r2SCAN+rVV10 predicts that Ca₃AsCl₃ in Pm3̄m has a vibrational entropy S_vib at T = 50 K of 25.9 J/(mol K), a vibrational entropy S_vib at T = 100 K of 84.7 J/(mol K), a vibrational entropy S_vib at T = 200 K of 181.3 J/(mol K), a vibrational entropy S_vib at T = 298 K of 245.0 J/(mol K), a vibrational entropy S_vib at T = 600 K of 364.0 J/(mol K) and a vibrational entropy S_vib at T = 1000 K of 452.2 J/(mol K).
DFT-r2SCAN gives SrGa₃(BO₃)₄ in R32 a vibrational entropy S_vib at T = 50 K of 14 J/(mol K), a vibrational entropy S_vib at T = 100 K of 68 J/(mol K), a vibrational entropy S_vib at T = 200 K of 198 J/(mol K), a vibrational entropy S_vib at T = 298 K of 312 J/(mol K), a vibrational entropy S_vib at T = 600 K of 576 J/(mol K) and a vibrational entropy S_vib at T = 1000 K of 806 J/(mol K).